{"compound": "SnS(100)/SnSe(100) (Pnma), coincidence cell 2", "method": "r2SCAN+rVV10", "work of interfacial separation [J m-2]": 0.361, "smallest cross-interface atomic separation [Å]": 3.37, "interfacial dipole shift [eV]": -0.0738}
{"compound": "high-temperature LaIr₂Si₂", "method": "PBEsol + SOC", "temperature coefficient of resistance (TCR) at 300 K [% per K]": 0.37, "electrical resistivity at 77 K [micro-ohm cm]": 7.5, "resistivity of a 8 nm nanowire along the most favorable of the three axes at 300 K [micro-ohm cm]": 42, "electronic mean free path λ at T = 300 K weighted by contribution to the current [nm]": 3.9, "transport relaxation time τtr (Drude model, 300 K) [fs]": 8.3, "electronic thermal conductivity LσT at 300 K (Wiedemann–Franz) [W/(m·K)]": 17}
{"compound": "Cd4ZnSTe4", "space_group": "R3m", "system": "(11-20) surface, 8.9 Å film", "method": "DFT (LDA)", "surface electron affinity [eV]": 4.03}
{"compound": "Ag₃TeS₃Br", "space_group": "R3m, #160", "method": "r2SCAN+rVV10", "E above hull [meV per atom]": 5, "cohesive energy (E_coh) [eV/atom]": 3.01, "density [g/cm3]": 5.19, "formation energy E_f calculated with spin–orbit coupling (SOC) [eV/atom]": -0.162}
{"compound": "GaCr12N6", "space_group": "R-3", "method": "DFT (PBEsol)", "magnetic moment [Bohr magnetons per atom]": 0.00}
{"compound": "BaLa₂In₂O₇", "space_group": "P4₂/mnm, #136", "method": "DFT (r2SCAN)", "In 5s electron count per atom (filled states)": 0.5, "occupied In 5s band center relative to the valence band maximum [eV]": -4.91, "In 5p electron count per atom (filled states)": 0.7, "occupied In 5p band center relative to the valence band maximum [eV]": -2.89, "O 2p electron count per atom (filled states)": 4.9, "occupied O 2p band center relative to the valence band maximum [eV]": -1.59}
{"compound": "Ni₂Ru₂Rh₇", "space_group": "P1̄, #2", "method": "DFT (r2SCAN)", "magnitude of the Ru quadrupole coupling constant [MHz]": 14.4, "highest-frequency Ru NQR line [MHz]": 4.04}
{"compound": "B19 VPt", "space_group": "Pmma, #51", "system": "under uniaxial strain of -0.8% in the [010] direction", "method": "DFT (PBEsol)", "wavenumber of the lowest-lying optical phonon at the Brillouin zone centre (negative if imaginary) [cm-1]": 95.63}
{"compound": "ThAu₂Ge₂", "space_group": "I4/mmm, #139", "method": "DFT (r2SCAN)", "real part of the dielectric function at 633 nm": 3.1, "dielectric loss factor ε″ at 633 nm wavelength": 23}
{"compound": "Li₂SrUF₈", "space_group": "I4̄, #82", "method": "r2SCAN+U", "minimum Li–F interatomic distance [Å]": 1.89, "minimum U–F interatomic distance [Å]": 2.26, "minimum Sr–F interatomic distance [Å]": 2.46}
{"compound": "Sr2NiSb2", "space_group": "C2/m", "method": "r2SCAN+rVV10", "λ_dip (reflectance) [nm]": 430, "reflectivity at the dip wavelength [%]": 29}
{"compound": "ordered Cd₀.₅Mg₀.₅S", "space_group": "Pmn2₁, #31", "system": "under uniaxial strain of +1.2% in the [001] direction", "method": "r2SCAN-L", "atomic volume [Å³ per atom]": 23.9}
{"compound": "Ti₃Sn", "space_group": "Pm3̄m, #221", "system": "under uniaxial strain of +0.5% in the [111] direction", "method": "DFT (PBEsol)", "wavenumber of the lowest-lying optical phonon at the Brillouin zone centre (negative if imaginary) [cm-1]": 163.5}
{"compound": "K₂PaF₇ (potassium heptafluoroprotactinate(V))", "space_group": "C2/c, #15", "method": "DFT (r2SCAN)", "average Bader volume per K atom [Å3]": 19.2, "average Bader volume per Pa atom [Å3]": 13.8, "average Bader volume per F atom [Å3]": 14.3}
{"compound": "Cs4CaMg3F12", "space_group": "R-3m", "method": "DFT (r2SCAN)", "incompressibility [GPa]": 51}
{"compound": "SrLaAuSe₃", "space_group": "Cmcm, #63", "method": "r2SCAN+rVV10", "electron effective mass along a [m0]": 0.24, "me* along b [m0]": 0.25, "effective mass of electrons along the crystallographic c axis [m0]": 0.28}